DFT results

Task: estimate the DFT (PBEsol) result for double perovskite Y₂CoMnO₆ (remark: other calculations of this phase find no net moment).
Answer: magnetic moment 6.0 μB per formula unit

Q: What does r2SCAN meta-GGA give for BaH₂TeO₂F₄ [Pmn2₁, No. 31]?
A: The magnetic moment is 0.00 μB per formula unit.

Task: estimate the r2SCAN+rVV10 result for SrMg₂Cl₆ [P3̄1m, No. 162].
Answer: magnetic moment 0.00 μB per formula unit

Q: What does r2SCAN meta-GGA give for Ga₆B [P6₃/mcm, No. 193]?
A: The magnetic moment is 0.00 μB per formula unit.

Q: What does HSE06 hybrid DFT give for Cs₂CuO₂ [I4/mmm, No. 139]?
A: The magnetic moment is 0.00 μB per formula unit.

Task: estimate the r2SCAN+rVV10 result for RbZr₂SeS₃ [Cmcm, No. 63].
Answer: magnetic moment 0.50 μB per formula unit

Q: What does r2SCAN meta-GGA give for Sc₅Mg₅Ag₂ [C2/m, No. 12]?
A: The magnetic moment is 1.57 μB per formula unit.

Task: estimate the GAM result for Fe8Sn [I4/mmm].
Answer: magnetic moment 21.10 μB per formula unit

Task: estimate the r2SCAN+rVV10 result for SBr2 [I41md].
Answer: magnetic moment 0.00 μB per formula unit

Task: estimate the r2SCAN meta-GGA result for KCu₃S₂ [C2/m, No. 12].
Answer: magnetic moment 0.00 μB per formula unit

Task: estimate the DFT (PBEsol) result for LiFeF₄ [Cmmm, No. 65].
Answer: magnetic moment 0.00 μB per formula unit

Q: What does r2SCAN0 give for α′H-Ca₂SiO₄ [Pnma, No. 62]?
A: The magnetic moment is 0.00 μB per formula unit.

Q: What does AM05 give for LaFe₂Ga [P6₃/mmc, No. 194] (remark: another spin order may be lower)?
A: The magnetic moment is 2.40 μB per formula unit.

Task: estimate the r2SCAN+U result for CsMo₂O₃(PO₄)₂ [P2₁/c, No. 14].
Answer: magnetic moment 0.00 μB per formula unit

Q: What does BEEF-vdW give for IrCo₅Ni [I4mm, No. 107] (remark: another spin order may be lower)?
A: The magnetic moment is 8.71 μB per formula unit.

Q: What does r2SCAN meta-GGA give for La₂Fe₁₄B [P4₂/mnm, No. 136]?
A: The magnetic moment is 33.94 μB per formula unit.

Q: What does DFT (PBEsol) give for Y4Sc3S8 [I4/mmm]?
A: The magnetic moment is 0.00 μB per formula unit.

Task: estimate the DFT-LDA result for FeCo₉Pd₂ [P3m1, No. 156] (remark: another spin order may be lower).
Answer: magnetic moment 17.32 μB per formula unit

Q: What does r2SCAN+rVV10 give for LiBC₃ [Pmm2, No. 25]?
A: The magnetic moment is 0.00 μB per formula unit.

Q: What does SCAN give for Cs26Al2P6Te7 [P-3]?
A: The magnetic moment is 0.00 μB per formula unit.

Task: estimate the r2SCAN meta-GGA result for BeGeAs₂ [Pmc2₁, No. 26].
Answer: magnetic moment 0.00 μB per formula unit

Task: estimate the r2SCAN+rVV10 result for Ru₃AlSb₄ [Pmn2₁, No. 31].
Answer: magnetic moment 0.00 μB per formula unit

Q: What does r2SCAN meta-GGA give for CsPd₁₅B₂S₂ [C2, No. 5]?
A: The magnetic moment is 0.00 μB per formula unit.

Q: What does r2SCAN meta-GGA give for Ag₇Mn [P1̄, No. 2] (remark: another spin order may be lower)?
A: The magnetic moment is 4.29 μB per formula unit.

Q: What does r2SCAN meta-GGA give for Sc₂Ni₁₅Cu₂ [R3̄m, No. 166]?
A: The magnetic moment is 6.75 μB per formula unit.

Q: What does r2SCAN meta-GGA give for AuSc₃O₆ [P1̄, No. 2]?
A: The magnetic moment is 0.00 μB per formula unit.

Q: What does r2SCAN meta-GGA give for Fe₆Co₃Ni [Amm2, No. 38] (remark: another spin order may be lower)?
A: The magnetic moment is 22.74 μB per formula unit.

Q: What does r2SCAN meta-GGA give for Sn₇GeO₁₆ [Immm, No. 71]?
A: The magnetic moment is 0.00 μB per formula unit.

Task: estimate the r2SCAN meta-GGA result for Mg₃Ta₂N₄ [R3̄m, No. 166] (remark: the magnetic order is undecided).
Answer: magnetic moment 0.56 μB per formula unit

Q: What does DFT (PBE) give for FeNi [R3̄m, No. 166]?
A: The magnetic moment is 3.09 μB per formula unit.

Task: estimate the AM05 result for Fe₂CoPd [P4/mmm, No. 123] (remark: another spin order may be lower).
Answer: magnetic moment 7.67 μB per formula unit

Q: What does r2SCAN+rVV10 give for RhC₄N₂H₄Br₂ [Cmmm, No. 65] (remark: another spin order may be lower)?
A: The magnetic moment is 0.98 μB per formula unit.